With DFT-r2SCAN, we obtain for orthorhombic YPtSn$_3$ (Cmmm, orthorhombic) a L* of 79, an a* (CIELAB colour) of -1, a CIELAB b* of 2 and a chroma C* of 2.
With DFT-r2SCAN, we obtain for orthorhombic Mg$_2$TiO$_4$ (Pbam, orthorhombic) an energy offset between the first and second valence bands of 0.17 eV.
Calculations on orthorhombic TaMoIrRh (Pmmm, orthorhombic) with DFT-r2SCAN yield an average volume per atom of 15.1 Å³/atom.
Calculations on GdPtBi (F-43m) with r2SCAN+rVV10 yield a log-log slope of magnetic moment versus volume of 0.03 and a bulk modulus under hydrostatic loading of 99.0 GPa.